Within r2SCAN meta-GGA, Mg$_4$IrGa in I4/mcm, No. 140 is found to have a formation energy relative to the convex hull of 69 meV/atom, an E$_{coh}$ per atom of 3.08 eV atom⁻¹, a density of states at the Fermi level of 0.38 per eV per atom, a band value of the electronic specific heat coefficient of 5.34 mJ/(mol K²), a density ρ of 5.17 g/cm3 and a formation energy E$_f$ calculated with spin–orbit coupling (SOC) of -0.266 eV atom⁻¹. Within r2SCAN meta-GGA, HfZr2Ni2Pd2As4 in Pm is found to have a formation energy relative to the convex hull of 28 meV/atom, an E$_{coh}$ per atom of 5.11 eV atom⁻¹, a density of states at the Fermi level of 0.12 per eV per atom, a band value of the electronic specific heat coefficient of 3.1 mJ/(mol K²), a density ρ of 8.77 g/cm3 and a formation energy E$_f$ calculated with spin–orbit coupling (SOC) of -0.861 eV atom⁻¹. CuAu$_2$Te$_4$ in C2/m, No. 12 was studied in r2SCAN meta-GGA, where its formation energy relative to the convex hull equals 114 meV/atom, its E$_{coh}$ per atom equals 2.81 eV atom⁻¹, its density of states at the Fermi level equals 0.46 per eV per atom, its band value of the electronic specific heat coefficient equals 7.56 mJ/(mol K²), its density ρ equals 9.40 g/cm3 and its formation energy E$_f$ calculated with spin–orbit coupling (SOC) equals 0.023 eV atom⁻¹. Pd$_3$Au$_2$Sb$_2$ in C2/m, No. 12 was studied in r2SCAN meta-GGA, where its formation energy relative to the convex hull equals 84 meV/atom, its E$_{coh}$ per atom equals 3.69 eV atom⁻¹, its density of states at the Fermi level equals 0.23 per eV per atom, its band value of the electronic specific heat coefficient equals 3.85 mJ/(mol K²), its density ρ equals 12.46 g/cm3 and its formation energy E$_f$ calculated with spin–orbit coupling (SOC) equals -0.218 eV atom⁻¹.